Crystal  Symmetry  System  Functional  Remark  Formation energy [eV]
Ta3Pd intermetallic  No. 223  neutral missing Pd atom (v_Pd), 32-atom supercell, Pd-rich conditions  DFT-PBEsol  -  4.1
alpha″-Fe8N  -  neutral missing Fe atom (v_Fe), 8h position, fractional coordinates 0.24, 0.24, 0, under iron-rich conditions  DFT-r2SCAN  -  2.0
NbWS2Se2  Cm  neutral Cu interstitial, 24-atom cell, from the pure elements  HSE06+D3(BJ)  doubtful: it includes the strain energy of another functional's geometry  -0.7
Ca6Mg5Al  C2/m  neutral Ca vacancy (next to 1 Al, 6 Ca and 7 Mg), 24-atom cell, from the pure elements  PET-OMAD-S (machine-learned potential)  -  1.0
In3Ga3P2As4  No. 1  neutral In-on-As antisite (In_As) (site 1 of 4), supercell size: 24 atoms, reference: pure elements  PET-MAD-S 1.6 (machine-learned potential)  -  2.3
BaAuZnIn intermetallic  No. 160  neutral Zn-on-Au antisite (Zn_Au), supercell size: 32 atoms, reference: pure elements  DFT-HSE06  doubtful: it includes the strain energy of another functional's geometry  0.9
Zr4TaN4  I4/m  neutral N vacancy, N-rich  DFT-r2SCAN  -  3.8
copper tantalum vanadium telluride Cu6TaVTe8  No. 115  neutral missing Te atom (Va_Te) (next to 3 Cu and 1 V), supercell size: 32 atoms, reference: pure elements  PET-OMat-S (machine-learned potential)  -  3.2
HgZn4S5  I-4  neutral Hg-on-S antisite (next to 4 Zn), 30-atom cell, from the pure elements  DFT-PBEsol  -  4.5
PtSeTe  No. 164  neutral Te-on-Se antisite (Te_Se) (site 1 of 2), supercell size: 36 atoms, reference: pure elements  N12  doubtful: it includes the strain energy of another functional's geometry  0.0
CrF2  P21/c  neutral F vacancy, F-rich  r2SCAN+U  -  5.7
Au5Ag  P4/mmm  neutral Au vacancy (site 2 of 3), 24-atom cell, Ag-rich  DFT (LDA)  doubtful: it includes the strain energy of another functional's geometry  1.0
ordered LaTe0.5Se0.25S0.25  No. 10  neutral interstitial O atom (O_i), supercell size: 32 atoms, reference: pure elements  DFT-PBEsol  -  -4.3
Y4GaTeSe2  No. 10  neutral Ga-on-Te antisite (Ga_Te), supercell size: 32 atoms, reference: pure elements  r2SCAN+SOC  doubtful: it includes the strain energy of another functional's geometry  1.9
WMoCuAl9 intermetallic  No. 149  neutral missing Al atom (v_Al) (site 1 of 4), supercell size: 36 atoms, reference: pure elements  DFT-r2SCAN  -  2.0
La8P3Se5  No. 166  neutral P-on-Se antisite (P_Se) (site 3 of 3), supercell size: 32 atoms, reference: pure elements  DFT-r2SCAN  -  0.9
In7P6Sb  No. 160  neutral missing P atom (v_P) (site 2 of 6), supercell size: 42 atoms, reference: pure elements  DFT-PBEsol  -  2.5
Ga6P5As  No. 3  neutral missing Ga atom (v_Ga) (next to 1 As and 3 P), supercell size: 24 atoms, reference: pure elements  SCAN  doubtful: it includes the strain energy of another functional's geometry  4.2
tungsten titanium molybdenum telluride W2TiMoTe8  No. 1  neutral missing Te atom (v_Te) (site 3 of 4), supercell size: 24 atoms, reference: pure elements  SOGGA  doubtful: it includes the strain energy of another functional's geometry  3.5
ordered Y3Sc0.5Al0.5N4  No. 10  neutral missing N atom (v_N) (site 1 of 4), supercell size: 32 atoms, reference: pure elements  SOGGA  doubtful: it includes the strain energy of another functional's geometry  2.7
CaTi2O4  Cmcm  neutral O vacancy, site 4a at 0 0 0, O-rich  r2SCAN+U  -  6.5
Ga3Al4BN8  No. 8  neutral B self-interstitial (B_i), supercell size: 48 atoms, reference: pure elements  DFT-PBEsol  -  3.7
ordered Mg0.8Zn0.2Rh  No. 123  neutral missing Mg atom (v_Mg) (8-fold site), supercell size: 40 atoms, reference: pure elements  DFT-HSE06  doubtful: it includes the strain energy of another functional's geometry  3.8
Ga3PAs2  No. 20  neutral P-on-As antisite (P_As) (site 2 of 2), supercell size: 24 atoms, reference: pure elements  DFT-HSE06  doubtful: it includes the strain energy of another functional's geometry  -0.1